* tetragonal In2 Se1 Te2 (I4_1md): HSE06+SOC undoped Seebeck coefficient with scattering by density of states (900 K) -172 μV/K
* cubic ordered Ga0.875Al0.125P (F-43m): r²SCAN+SOC undoped Seebeck coefficient with scattering by density of states (900 K) -90 μV/K
* cubic Ru2 Si1 Zr1 (Fm-3m): r²SCAN+SOC (remark: The undoped crystal's own electrons and holes change the coefficient by 10 μV/K or more up to 10¹⁹ per cm³ at 600 K and up to 10¹⁹ at 900 K, and the second set's often at heavier doping and lower temperature too. Those values hang on the gap, and on giving electrons and holes the same relaxation time. HSE06 gives these bands a gap of 0.89 eV) undoped Seebeck coefficient with scattering by density of states (300 K) 588 μV/K, undoped Seebeck coefficient with scattering by density of states (600 K) 292 μV/K, undoped Seebeck coefficient with scattering by density of states (900 K) 203 μV/K
* FeB-type HfSi: r²SCAN+SOC (remark: The undoped crystal's own electrons and holes change the coefficient by 10 μV/K or more up to 10²¹ per cm³ at 300 K, up to 10²¹ at 600 K and up to 10²¹ at 900 K, and the second set's often at heavier doping and lower temperature too. Those values, of which some even have their sign reversed, hang on the overlap, and on giving electrons and holes the same relaxation time. HSE06 gives these bands no gap) undoped Seebeck coefficient with scattering by density of states (300 K) -18 μV/K, undoped Seebeck coefficient with scattering by density of states (600 K) -23 μV/K, undoped Seebeck coefficient with scattering by density of states (900 K) -26 μV/K
* monoclinic Cu2 Hg1 S1 Se3 Si1 (Cm): r²SCAN+SOC (remark: The undoped crystal's own electrons and holes change the coefficient by 10 μV/K or more up to 10¹⁹ per cm³ at 600 K and up to 10²⁰ at 900 K, and the second set's often at heavier doping and lower temperature too. Those values, of which some even have their sign reversed, hang on the gap, and on giving electrons and holes the same relaxation time. r2SCAN usually makes a gap too narrow. HSE06 gives these bands a gap of 1.05 eV) undoped Seebeck coefficient with scattering by density of states (300 K) -571 μV/K, undoped Seebeck coefficient with scattering by density of states (600 K) -265 μV/K, undoped Seebeck coefficient with scattering by density of states (900 K) -166 μV/K
* tetragonal Al1 Ni2 Sb1 Zr2 (I-42d): r²SCAN+SOC (remark: The undoped crystal's own electrons and holes change the coefficient by 10 μV/K or more up to 10¹⁹ per cm³ at 600 K and up to 10²⁰ at 900 K, and the second set's often at heavier doping and lower temperature too. Those values, of which some even have their sign reversed, hang on the gap, and on giving electrons and holes the same relaxation time. HSE06 gives these bands a gap of 0.71 eV) undoped Seebeck coefficient with scattering by density of states (600 K) -583 μV/K, undoped Seebeck coefficient with scattering by density of states (900 K) -423 μV/K
* tetragonal Cu2 Si2 Th1 (I4/mmm): r²SCAN+SOC (remark: The undoped crystal's own electrons and holes change the coefficient by 10 μV/K or more up to 10²¹ per cm³ at 300 K, up to 10²¹ at 600 K and up to 10²¹ at 900 K, and the second set's often at heavier doping and lower temperature too. Those values, of which some even have their sign reversed, hang on the overlap, and on giving electrons and holes the same relaxation time. r2SCAN can close a real gap) undoped Seebeck coefficient with scattering by density of states (300 K) -11 μV/K, undoped Seebeck coefficient with scattering by density of states (600 K) -6 μV/K, undoped Seebeck coefficient with scattering by density of states (900 K) 1 μV/K
* monoclinic Bi1 Sc1 Se3 (P2_1/m): HSE06+SOC undoped Seebeck coefficient with scattering by density of states (600 K) -84 μV/K
* trigonal Pt2 S3 Tl1 (P-3m1): HSE06+SOC undoped Seebeck coefficient with scattering by density of states (900 K) -180 μV/K
* Al2GeO (I-42d): r²SCAN+SOC (remark: The undoped crystal's own electrons and holes change the coefficient by 10 μV/K or more up to 10²⁰ per cm³ at 300 K, up to 10²¹ at 600 K and up to 10²¹ at 900 K, and the second set's often at heavier doping and lower temperature too. Those values hang on the overlap, and on giving electrons and holes the same relaxation time. r2SCAN can close a real gap. HSE06 gives these bands no gap) undoped Seebeck coefficient with scattering by density of states (300 K) -6 μV/K, undoped Seebeck coefficient with scattering by density of states (600 K) -17 μV/K, undoped Seebeck coefficient with scattering by density of states (900 K) -19 μV/K
* triclinic Cs1 S4 Sb2 (P-1): r²SCAN+SOC undoped Seebeck coefficient with scattering by density of states (900 K) -612 μV/K
* hexagonal Ge3 La1 Ti1 (P6_3/mmc): r²SCAN+SOC (remark: The undoped crystal's own electrons and holes change the coefficient by 10 μV/K or more up to 10²¹ per cm³ at 300 K, up to 10²¹ at 600 K and up to 10²¹ at 900 K, and the second set's often at heavier doping and lower temperature too. Those values, of which some even have their sign reversed, hang on the overlap, and on giving electrons and holes the same relaxation time. HSE06 gives these bands no gap) undoped Seebeck coefficient with scattering by density of states (300 K) 3 μV/K, undoped Seebeck coefficient with scattering by density of states (600 K) 16 μV/K, undoped Seebeck coefficient with scattering by density of states (900 K) 28 μV/K
* trigonal In2 S6 Zn3 (P3m1): r²SCAN+SOC (remark: The undoped crystal's own electrons and holes change the coefficient by 10 μV/K or more up to 10¹⁹ per cm³ at 600 K and up to 10¹⁹ at 900 K, and the second set's often at heavier doping and lower temperature too. Those values, of which some even have their sign reversed, hang on the gap, and on giving electrons and holes the same relaxation time. r2SCAN usually makes a gap too narrow. HSE06 gives these bands a gap of 0.74 eV) undoped Seebeck coefficient with scattering by density of states (300 K) -533 μV/K, undoped Seebeck coefficient with scattering by density of states (600 K) -273 μV/K, undoped Seebeck coefficient with scattering by density of states (900 K) -185 μV/K
* GdFeO3-type BiRhO3: r²SCAN+SOC (remark: The undoped crystal's own electrons and holes change the coefficient by 10 μV/K or more up to 10¹⁹ per cm³ at 600 K and up to 10²⁰ at 900 K, and the second set's often at heavier doping and lower temperature too. Those values, of which some even have their sign reversed, hang on the gap, and on giving electrons and holes the same relaxation time. r2SCAN usually makes a gap too narrow. HSE06 gives these bands a gap of 1.65 eV) undoped Seebeck coefficient with scattering by density of states (300 K) -272 μV/K, undoped Seebeck coefficient with scattering by density of states (600 K) -238 μV/K, undoped Seebeck coefficient with scattering by density of states (900 K) -186 μV/K
* monoclinic As2 P6 Sr5 (C2/m): HSE06+SOC undoped Seebeck coefficient with scattering by density of states (900 K) -653 μV/K
* monoclinic S6 Sb3 Y1 (P2_1/m): r²SCAN+SOC (remark: The undoped crystal's own electrons and holes change the coefficient by 10 μV/K or more up to 10¹⁸ per cm³ at 900 K, and the second set's often at heavier doping and lower temperature too. Those values hang on the gap, and on giving electrons and holes the same relaxation time. r2SCAN usually makes a gap too narrow. HSE06 gives these bands a gap of 1.49 eV) undoped Seebeck coefficient with scattering by density of states (600 K) -546 μV/K, undoped Seebeck coefficient with scattering by density of states (900 K) -365 μV/K